Simulation summary

When KAg3Br4 (Pm-3m) is calculated with LDA (remark: doubtful: it includes the strain energy of another functional's geometry), the energy of mixing from AgBr and KBr in the Fm-3m structure is 77.01 meV/atom.

When KAgBr2 (P4/mmm) is calculated with LDA (remark: doubtful: it includes the strain energy of another functional's geometry), the energy of mixing from AgBr and KBr in the Fm-3m structure is 103.0 meV/atom.